Computed values

Lu2Os2Si2C (C2/m) by r2SCAN -> main component Vzz of the EFG tensor at C -4.07 ×10²¹ V/m², C-site field-gradient asymmetry parameter 0.30